Task: estimate the r2SCAN+rVV10 shifted to the HSE06 gap result for C5H4ClNO3S (space group P21/c).
Answer: direct absorption onset at α = 1 μm⁻¹ 4.47 eV, calculated absorption edge offset above Eg 0.19 eV, direct absorption onset at α = 10 μm⁻¹ 5.03 eV, optical absorption coefficient for vertical transitions at a wavelength of 589 nm 0.00 per μm and ideal PCE at 0.5 μm absorber thickness (direct transitions only) 0.0 %

Q: What does r2SCAN meta-GGA give for Cr2Ni9Sn (space group P4/mmm, tetragonal)?
A: The D(EF) with spin-orbit interaction is 0.98 per eV per atom.

Task: estimate the r2SCAN meta-GGA result for Cs5Au3H (space group I4/mcm, tetragonal).
Answer: mean vibrational wavenumber of the Cs sublattice 44 cm-1, mean vibrational wavenumber of the Au sublattice 39 cm-1 and mean vibrational wavenumber of the H sublattice 553 cm-1

Task: estimate the r2SCAN meta-GGA result for Zr4FeAu (space group P4/mcc).
Answer: Fe-projected spin moment magnitude from a calculation with spin-orbit coupling 1.27 Bohr magnetons

Task: estimate the r2SCAN with spin–orbit coupling result for La2Mg4FeCu (space group Amm2, orthorhombic).
Answer: MAE per unit volume 0.19 MJ/m³, magnetic anisotropy energy (MAE) 0.23 meV per magnetic atom and spin contribution to the magnetization 0.12 T

Task: estimate the MS0 result for an As_Te center in Rb5NaO2Te (space group P4/mmm, tetragonal) (1 in every 4 substituted).
Answer: total magnetization of the cell 1 Bohr magnetons and maximum local spin moment 0.323 Bohr magnetons

Task: estimate the r2SCAN meta-GGA result for RbSO2F (space group P21/m).
Answer: n-type DOS effective mass 5.9 m0, electron effective density of states (Nc) at 300 K 3.6e+20 cm⁻³, energy of the next conduction band above the lowest one 0.00 eV, mh* 4.8 m0, hole density-of-states effective mass 7.7 m0 and VB effective density of states at 300 K 5.4e+20 cm⁻³

Task: estimate the r2SCAN with spin–orbit coupling result for CuGa2AsTe2 (space group I-4m2) (remark: The undoped crystal's own electrons and holes change the coefficient by 10 μV/K or more up to 10¹⁹ per cm³ at 600 K and up to 10¹⁹ at 900 K, and the second set's often at heavier doping and lower temperature too. Those values, of which some even have their sign reversed, hang on the gap, and on giving electrons and holes the same relaxation time. r2SCAN usually makes a gap too narrow. HSE06 gives these bands a gap of 0.77 eV).
Answer: σa/τ (undoped, 300 K) 0.0029 ×10¹⁸ per Ω m s, σa/τ (undoped, 600 K) 0.15 ×10¹⁸ per Ω m s, σa/τ (undoped, 900 K) 0.97 ×10¹⁸ per Ω m s, intrinsic σ/τ along c at 600 K 0.12 ×10¹⁸ per Ω m s and intrinsic σ/τ along c at 900 K 0.71 ×10¹⁸ per Ω m s

Task: estimate the LAK result for Pt2PdGa (space group Fmmm, orthorhombic) (remark: doubtful: it includes the strain energy of another functional's geometry).
Answer: formation energy per atom -0.4 eV per atom

Task: estimate the DFT (PBEsol) result for Fr2NaAlF6 (space group Fm-3m).
Answer: softest optical mode frequency at q = 0 (negative if unstable) 64.95 cm-1, relative permittivity εr (electronic contribution, averaged over directions) 2.445, mean long-wavelength refractive index 1.564 and optical birefringence (extraordinary minus ordinary) 0.000

Q: What does r2SCAN meta-GGA give for BaAl4O7 (space group C2/c) (at 300 K)?
A: The ω at 50% κph accumulation (100 nm grains) is 140 cm-1 and the ω at 90% κph accumulation (100 nm grains) is 410 cm-1.

Task: estimate the r2SCAN+rVV10 result for YSb3Se6 (space group P2_1/m, monoclinic).
Answer: avg. Bader vol. (Y) 15.2 Å³, avg. Bader vol. (Sb) 25.1 Å³ and avg. Bader vol. (Se) 31.1 Å³

Task: estimate the HISS+SOC result for the (100) surface of CdHg2S3 (space group Cmc21) (6.2 Å film).
Answer: surface electron affinity (EA) 3.7 eV

Task: estimate the r2SCAN meta-GGA result for ScNiPtZn (space group I-4m2, tetragonal).
Answer: average Bader charge of Sc 1.60 e, average Bader charge of Ni -0.34 e, average Bader charge of Pt -1.42 e and average Bader charge of Zn 0.16 e

Q: What does r2SCAN+rVV10 give for Sr2Pd3Bi2 (space group C2/m, monoclinic)?
A: The R at λ = 450 nm is 43 %, the R at λ = 550 nm is 47 %, the R at λ = 633 nm is 49 % and the R at λ = 650 nm is 50 %.

Task: estimate the r2SCAN meta-GGA result for Ca6PdPt2 (space group Immm, orthorhombic).
Answer: D(EF) with spin-orbit interaction 0.26 per eV per atom

Task: estimate the r2SCAN+rVV10 result for CH8N4O4S (space group P-1, triclinic).
Answer: effective electron mass at 9° to the [101] direction 6.3 m0, effective electron mass at 6° to the [10−1] direction 10 m0 and conduction-band effective mass along the ac-plane normal 34 m0

Q: What does DFT (PBEsol) give for Mg2Zn5S7 (space group R3m, rhombohedral)?
A: The effective mass of electrons is 0.19 m0.

Task: estimate the r2SCAN meta-GGA result for Hf3Zr4TiN8 (space group R-3m, rhombohedral).
Answer: occupation n_5d per Hf atom 2.3, occupied Hf 5d band centre relative to EF -4.93 eV, occupation n_4d per Zr atom 2.5, occupied Zr 4d band centre relative to EF -4.22 eV, occupation n_3d per Ti atom 2.5 and occupied Ti 3d band centre relative to EF -3.44 eV

Task: estimate the r2SCAN+U and HSE06 result for BaAg2MnV2O8 (space group P-3, trigonal).
Answer: high-frequency dielectric constant 4.25, refractive index n 2.06, Δn 0.014, sub-bandgap reflectance 0.120, high-frequency polarizability α∞ 24.2 Å³ per formula unit and frequency of the highest polar LO mode 937 cm-1

Q: What does r2SCAN+rVV10 with HSE06 band edges give for a Se_In center in InAsSe3 (space group C2/m, monoclinic)?
A: The number of singly occupied orbitals in the +1 charge state is 0.00, the number of singly occupied orbitals in the 0 charge state is 1 and the number of singly occupied orbitals in the -1 charge state is 0.00.

Q: What does r2SCAN+rVV10 with HSE06 band edges give for a H_i center in BaAu2SnS4 (space group C222_1, orthorhombic)?
A: The no-phonon line energy for hole trapping by the defect in charge state 0 is 0.80 eV, the Franck-Condon shift dFC for capture of a hole by a center of charge 0 is 0.38 eV, the luminescence peak if a centre of charge 0 captures a hole radiatively is 0.42 eV and the free-to-bound emission linewidth at 300 K (hole capture in charge state 0) is 0.41 eV.

Task: estimate the DFT (PBEsol) result for Ta5Cr4Mo (space group P4/mmm, tetragonal).
Answer: elastic tensor component C33 389.4 GPa, elastic tensor component C44 50.91 GPa, VRH Poisson's ratio 0.366, longitudinal sound velocity vl (polycrystalline) 4.935 km/s, polycrystalline transverse sound velocity 2.271 km/s and θD^el 310.4 K

Task: estimate the HSE06 with spin–orbit coupling result for electrons in As2Te3O11 (space group P-1).
Answer: maximum S²σ/τ at 300 K 6.5 ×10¹⁰ W/(m K² s), maximum S²σ/τ at 600 K 13 ×10¹⁰ W/(m K² s) and maximum S²σ/τ at 900 K 19 ×10¹⁰ W/(m K² s)